Computed values

GGA-PBEsol gives hexagonal Ge2 Ir3 Nb3 Si1 [P6̄2m, No. 189] a volume of 15.1 Å³ per atom.
HISS gives W10O29 [P2/m] (remark: doubtful: the cell isn't fully relaxed) a computed band gap of 0.00 eV.
r²SCAN+U predicts that FeInF6 [P-31c] (at 600 K) has a frequency below which heat is carried (50%) of 54 cm-1 and a frequency below which heat is carried (90%) of 144 cm-1.
HSE06 predicts that NaYNiH6 [F-43m] has a computed band gap of 0.91 eV.
r²SCAN gives monoclinic Cu2 In4 Sr3 [C2/m, No. 12] an interband ε2 (3 eV) of 8.8 and an interband ε2 (5 eV) of 3.9.
r²SCAN predicts that a (210)-oriented orthorhombic Nb1 Pt1 Si1 surface [Pnma, No. 62] (top layer Si, then Nb) has a surface energy of 1.90 J/m².
r²SCAN gives a (001)-oriented orthorhombic Mg1 Si1 Sr1 surface [Pnma, No. 62] (top layer Sr, then Si, from the bulk band edges) a surface ionization energy of 2.11 eV.
r²SCAN gives monoclinic B3 Ca4 O10 Y1 [Cm, No. 8] a field gradient Vzz (Y) of -9.19 ×10²¹ V/m² and a field gradient's asymmetry (Y) of 0.48.
GGA-PBEsol gives tetragonal As2 La2 O2 Pd1 Zn1 [P4̄m2, No. 115] ((110) biaxial strain, ε = +2.4%) (remark: without LO-TO splitting) a highest zone-center phonon frequency of 438 cm⁻¹.
LDA predicts that tetragonal Ba1 Mn4 P4 Y1 [P4/mmm, No. 123] (remark: doubtful) has a transverse speed of sound in a polycrystal of 3.311 km/s and an elastic Debye temperature of 440.2 K.
HSE06+D3(BJ) predicts that a nanosheet of rhombohedral H1 Se2 V1 [R3m, No. 160] (thickness 1 layer) has a computed band gap of 2.31 eV.
HSE06 gives Na4Mn3PaSe8 [R-3m] a computed band gap of 0.00 eV.
r²SCAN predicts that cubic Al16 Pt7 Ti6 [Fm3̄m, No. 225] has a shear modulus of 75.2 GPa, a Young's modulus of 194 GPa, a Poisson ratio of 0.29, a density of 7.70 g/cm³, a hydrostatic bulk modulus of 153 GPa and a universal anisotropy index of 0.40.
HSE06+BSE gives CaC₂-III [C2/m, No. 12] a binding energy of the lowest direct exciton of 0.831 eV and a refractive index at 589 nm with excitons of 2.060. When CaC2 (phase not stated) is measured, the refractive index is 1.75 (at 589 nm, tetragonal form).
SevenNet-0 (machine-learned potential) predicts that In2Ga2As3Sb [P3m1] has a lowest optical phonon at the zone centre (negative if imaginary) of 28.26 cm⁻¹.
r²SCAN predicts that Ac2CuAlO6 [P4/mmm] has a distance to the next valence band of its spin of 0.23 eV.